First-principles data

joegoldsteinite (Cr₂MnS₄); HSEsol (remark: not the ground state); total magnetic moment 11.00 μB per formula unit
IrPdSn2 (space group P-3m1); r2SCAN+rVV10; M_tot per f.u. 0.00 Bohr magnetons
Al₄Cr₃Te₁₀ (space group R3m); r2SCAN+rVV10 (remark: the magnetic order is undecided); total magnetic moment 10.00 μB/formula unit
HoRu₂Si₂ (space group I4/mmm); r2SCAN (remark: 4f moments left out); magnetic moment 0.00 μB/formula unit